First-principles data

Cd<sub>3</sub>HgSeTe<sub>3</sub> (space group R3m) / hybrid DFT (HSE06) / calculated band gap E<sub>g</sub>: 0.82 eV
BaPbO<sub>3</sub> (barium metaplumbate) (space group Imma) / DFT (r2SCAN) / elastic constant C<sub>11</sub>: 204 GPa / elastic constant C<sub>12</sub>: 64.2 GPa / elastic constant C<sub>13</sub>: 80.1 GPa / elastic constant C<sub>22</sub>: 200 GPa / elastic constant C<sub>23</sub>: 79.5 GPa / elastic constant C<sub>33</sub>: 213 GPa
Ba<sub>2</sub>SrWO<sub>6</sub> (space group C2/m), V<sub>O</sub> defect, site 8j at 0.04 0.27 0.32 / DD-RSH-CAM (remark: further charges may be stable) / (2+/1+) level relative to the valence band maximum: 4.56 eV / (2+/1+) level's depth below the conduction band minimum: 1.05 eV / (1+/0) level relative to the valence band maximum: 5.05 eV
MgBeTe<sub>2</sub> (101) (space group I-42d), terminated by half a layer of Te, with Mg beneath / r2SCAN+rVV10 / average surface energy: 0.69 J/m² / filled surface-state level above E<sub>v</sub>: 1.05 eV / mean direction-averaged surface stress (tensile positive): 0.4 N/m